{"formula": "GaSb/Al0.3125Ga0.6875Sb heterojunction (substrate: GaSb(001))", "xc": "HSE06+SOC", "barrier height for electrons going from GaSb to Al0.3125Ga0.6875Sb [eV]": 0.256, "barrier height for holes going from GaSb to Al0.3125Ga0.6875Sb [eV]": 0.139, "calculated Eg(GaSb) [eV]": 0.589, "calculated Eg(Al0.3125Ga0.6875Sb) [eV]": 0.984}
{"formula": "YNi2IrB", "sg": "P4/mmm, No. 123", "xc": "r2SCAN", "volume [Å³ per atom]": 13.6}
{"formula": "BaIn2F8", "sg": "C2/m, No. 12", "xc": "r2SCAN", "size of the In NMR quadrupolar coupling CQ [MHz]": 49.2, "max. NQR freq. (In) [MHz]": 8.15}
{"formula": "Y2AgGa2", "sg": "P4/mbm, No. 127", "xc": "r2SCAN", "partial DOS of Y 4d states at EF per eV and Y atom": 1.00, "partial DOS of Ag 4d states at EF per eV and Ag atom": 0.093, "partial DOS of Ga 4s states at EF per eV and Ga atom": 0.029, "partial DOS of Ga 4p states at EF per eV and Ga atom": 0.40}